Simulation summary

r²SCAN+rVV10 run on (10-14)-oriented KCeS2 surface (R-3m), top layer S, then KCe, from the bulk band edges finished: surface ionisation energy = 3.09 eV
DFT-HSE06 run on (001)-oriented BaLaCuTe3 surface (Pnma), top layer Ba, then Te, from the bulk band edges finished: surface ionisation energy = 3.53 eV
DFT-r2SCAN run on BaMnPF (P4/nmm), (102) surface, ending in MnF over Ba, from the bulk band edges finished: surface ionisation energy = 3.20 eV
DFT-HSE06 run on dimagnesium cobalt pentahydride (Mg2CoH5) (P4/nmm), (101)-oriented surface, top layer Mg2H3, then 2 H, from the bulk band edges finished: surface ionisation energy = 3.45 eV
DFT-HSE06 run on Cu2InGaSe4 (I-42m), (103) surface, ending in half a plane of Cu over Se, from the bulk band edges finished: surface ionisation energy = 5.50 eV
DFT-HSE06 run on (110)-oriented barium gadolinium niobate double perovskite surface (I4/m), top layer O, then 2 Ba, from the bulk band edges finished: surface ionisation energy = 4.85 eV
BEEF-vdW run on (110)-oriented SrPtO3 surface (Cmcm), 12.2 Å thick finished: surface ionisation energy = 4.68 eV
DFT-r2SCAN run on gallium orthoniobate (GaNbO4) (P2/c), (010)-oriented surface, 16.7 Å thick finished: surface ionisation energy = 7.71 eV
DFT-HSE06 run on (01-12)-oriented MgNiO3 surface (R-3), top layer O, then O and Mg, from the bulk band edges finished: surface ionisation energy = 7.66 eV
r²SCAN+rVV10 run on BiInF6 (R-3), (01-12) surface finished: surface ionisation energy = 7.96 eV
r²SCAN+rVV10 run on (110)-oriented CuHg2AlTe4 surface (Pmn21), top layer CuTe, then HgTe, from the bulk band edges finished: surface ionisation energy = 4.92 eV
r²SCAN+rVV10 run on C6H3B3F9K3 (P-1), (010) surface, ending in F over KHF, from the bulk band edges finished: surface ionisation energy = 6.46 eV
DFT-r2SCAN run on (20-1)-oriented Cu6Zn3Sn3Se4S8 surface (Cm), top layer Cu4Se3S (out of Cu6Se4S2), then Zn3Sn3S6, from the bulk band edges finished: surface ionisation energy = 5.41 eV
DFT-HSE06 run on X2-Lu2SiO5 (C2/c), (20-1) surface, ending in O over O, from the bulk band edges finished: surface ionisation energy = 7.63 eV
DFT-HSE06 run on (11-20)-oriented Cs2KI3 surface (P-3m1), 7.9 Å thick finished: surface ionisation energy = 5.69 eV
DFT-r2SCAN run on (001)-oriented Y2ZnO4 surface (C2/m), top layer O, then Y, from the bulk band edges finished: surface ionisation energy = 6.29 eV
DFT-HSE06 run on (001)-oriented ordered BaSe0.8S0.2 surface (Immm), top layer a half-occupied layer of BaSe, then BaSe and BaS, from the bulk band edges finished: surface ionisation energy = 4.92 eV
DFT-HSE06 run on (001)-oriented Ba4Mg(CN2)4F2 surface (P21/c), top layer N, then C, BaN (out of BaN2) and BaN2, from the bulk band edges finished: surface ionisation energy = 5.34 eV
DFT-HSE06 run on SnGeO3 (P21/c), sheet, 2 layers finished: surface ionisation energy = 6.44 eV
DFT-HSE06 run on distrontium divanadate (Sr2V2O7) (C2/m), (11-1)-oriented surface, top layer 2 O, then V, from the bulk band edges finished: surface ionisation energy = 8.12 eV
optB86b-vdW run on (100)-oriented Li2HgSiSe4 surface (I-42m), 14.3 Å thick finished: surface ionisation energy = 5.08 eV
DFT-r2SCAN run on Y2Si2O7 (P21/m), (011) surface, ending in O over O, from the bulk band edges finished: surface ionisation energy = 8.10 eV
DFT-HSE06 run on lead fluoride sulfate (Pb2(SO4)F2) (C2/c), (001)-oriented surface, top layer Pb, then O, from the bulk band edges finished: surface ionisation energy = 6.36 eV
DFT-HSE06 run on (100)-oriented Bi2MgS4 surface (C2/m), top layer Bi, then S, from the bulk band edges finished: surface ionisation energy = 4.64 eV